DFT results

At the PBEsol+D3 level, a (100)-oriented surface of orthorhombic perovskite InBiO3 [No. 33] (8.9 Å slab) (remark: doubtful: it includes the strain energy of another functional's geometry) shows a surface energy per unit area of 1.3 J m⁻². At the r²SCAN with HSE06 band edges level, O-site C in Ag2GeO3 [No. 19] (Wyckoff site 4a, x = 0.19, y = 0.64, z = 0.71) shows a ZPL position for hole capture by a center of charge 0 of 0.71 eV, a reorganization energy for hole capture by the q = 0 defect of 0.19 eV, a luminescence band maximum for radiative capture of a hole by the defect with charge 0 of 0.52 eV and a luminescence band width at 300 K for capture of a hole by the defect with charge 0 of 0.23 eV.